Computed values

Task: estimate the r²SCAN result for the copper magnesium gallium sulfide CuMg2GaS4 (Pmn21).
Answer: net magnetic moment per formula unit 0.00 μB

Q: What does r²SCAN give for the Eu-Pd compound EuPd5 (F-43m) (remark: another spin order may be lower)?
A: The net magnetic moment per formula unit is 6.68 μB.